DFT results

* WPt2Cu (space group P4/mmm): WC density of states within about 0.2 eV of the Fermi level 0.460 states/eV per atom, mean Fermi velocity 5.511 10⁵ m/s
* TiZrSnC (space group P-6m2): HSE06 hybrid DFT density of states within about 0.2 eV of the Fermi level 0.332 states/eV per atom